Sc2AlN3 in No. 11 / r2SCAN+D3(BJ) / unit-cell volume 123.0 Å³ / number of atoms in the cell 12